Computed values

When CuGaAl(1 0 1) (P4/nmm) (9.9 Å film) is calculated with DFT (r2SCAN), the electronic density of states near the Fermi level (within about 0.2 eV) is 0.438 states/eV per atom.
When SnGe (F-43m) (at 2 GPa) is calculated with WC, the electronic density of states near the Fermi level (within about 0.2 eV) is 0.034 states/eV per atom.
We ran vdW-DF-cx on Ti4Al3 (I4/mmm) and found that its electronic density of states near the Fermi level (within about 0.2 eV) is 1.064 states/eV per atom.
We ran hybrid DFT (HSE06) on Rb₂NaHgF₆ (Fm3̄m) (on the lattice of Rb2NaZnF6) (remark: doubtful: the average over energy may be far from the value at the Fermi level itself, and can even change the other way) and found that its electronic density of states near the Fermi level (within about 0.2 eV) is 0.774 states/eV per atom.
We ran WC on CoRh₇ (Fm3̄m) (remark: not the ground state) and found that its electronic density of states near the Fermi level (within about 0.2 eV) is 1.360 states/eV per atom, its spin polarisation near the Fermi level is 0.16 % and its maximum local spin moment is 1.924 μB.
We ran DFT (PBEsol) on W₃Nb (Pm3̄n) (remark: doubtful) and found that its electronic density of states near the Fermi level (within about 0.2 eV) is 0.669 states/eV per atom.
We ran rev-vdW-DF2 on Pt₂Se₃ (R3̄m) (-3% biaxial strain in the (0001) plane, other dimensions held) and found that its electronic density of states near the Fermi level (within about 0.2 eV) is 0.289 states/eV per atom, its total energy per atom referenced to zero strain is 27.75 meV per atom and its average in-plane stress (tensile positive) is -7.700 GPa.
When ordered Ba₀.₅Ca₀.₅ (Cmmm) (on the lattice of BaSr) is calculated with DFT (PBEsol), the electronic density of states near the Fermi level (within about 0.2 eV) is 1.297 states/eV per atom, the avg. Fermi velocity vF is 2.693 10⁵ m/s, the isotropically averaged Drude plasma energy is 2.358 eV and the mean ρ0 × λ over crystal directions is 30.13 10⁻¹⁶ Ω m².
When BaPdIn₂ (Cmcm) is calculated with optPBE-vdW, the electronic density of states near the Fermi level (within about 0.2 eV) is 0.682 states/eV per atom.
When TaAu₅(1 1 0) (P4/mmm) (4.1 Å film) is calculated with r2SCAN+SOC, the electronic density of states near the Fermi level (within about 0.2 eV) is 0.551 states/eV per atom.
When CaCuBi (P4/nmm) is calculated with WC, the electronic density of states near the Fermi level (within about 0.2 eV) is 0.148 states/eV per atom.
When LiTeF6 (Fm-3m) is calculated with DFT (LDA), the electronic density of states near the Fermi level (within about 0.2 eV) is 0.411 states/eV per atom.